Computed values

Calculations on Hf4Mo4B16H (P3m1, no. 156) with r2SCAN yield a formation energy from the elements of -0.55 eV atom⁻¹.